## LaC2 in Fm-3m, No. 225
DFT (LDA) results
cell volume: 200.2 Å³
number of atoms in the cell: 12